r2SCAN meta-GGA run on In3AlP2As2 [Pmm2] finished: minimum optical phonon frequency ω_min at the Γ point (imaginary modes negative) = 51.06 1/cm, Tr(κ_L)/3 at 300 K = 20.49 W/m-K, average lattice thermal conductivity of the isotopically pure crystal at 300 K = 20.52 W/m-K
PET-OMAD-S (machine-learned potential) run on C2 Sc1 [P6/mmm], in the unit cell of ScB2 finished: minimum optical phonon frequency ω_min at the Γ point (imaginary modes negative) = -246.4 1/cm